Computed values

[HSE12] rhombohedral Co₈NbZr₃ (space group R3m, no. 160) (remark: doubtful: this method may have relaxed the cell to another structure than the given one): mean density of states in a window of roughly ±0.4 eV centred on E_F = 0.678 states/eV per atom
[WC] Ta3Rh (space group Pm-3n): mean density of states in a window of roughly ±0.4 eV centred on E_F = 0.682 states/eV per atom